With r²SCAN+rVV10, we obtain for IGTO glass (In:Ga:Sn = 63:29:8) (remark: a learned potential made the glass) an ion-clamped dielectric constant of 4.22 and a static dielectric constant of 14.7.
With r²SCAN+rVV10, we obtain for Si$_{39.8}$Al$_{2.1}$O$_{8.7}$N$_{49.4}$ glass (remark: a learned potential made the glass) an ion-clamped dielectric constant of 3.82 and a static dielectric constant of 8.09.
Calculations on amorphous Si75B25 oxynitride with 47% N with r²SCAN+rVV10 (remark: a learned potential made the glass) yield an ion-clamped dielectric constant of 2.85 and a static dielectric constant of 5.18.
With r²SCAN+rVV10, we obtain for Si-B-O glass (cation ratio Si:B = 59:41) (remark: a learned potential made the glass; the cells have voids) an ion-clamped dielectric constant of 2.14 and a static dielectric constant of 3.62.
Calculations on amorphous Si81K13Ti6 oxide with r²SCAN+rVV10 (remark: a learned potential made the glass; the cells have voids) yield an ion-clamped dielectric constant of 2.27 and a static dielectric constant of 5.22.
With r²SCAN+rVV10, we obtain for In-Hf-Zn-O glass (cation ratio In:Hf:Zn = 66:28:6) (remark: a learned potential made the glass) an ion-clamped dielectric constant of 4.37 and a static dielectric constant of 17.0.
With r²SCAN+rVV10, we obtain for amorphous As26S74 (remark: a learned potential made the glass) an ion-clamped dielectric constant of 5.86 and a static dielectric constant of 7.98.
With r²SCAN+rVV10, we obtain for Sn-Al-O glass (cation ratio Sn:Al = 72:28) (remark: a learned potential made the glass) an ion-clamped dielectric constant of 3.98 and a static dielectric constant of 13.5.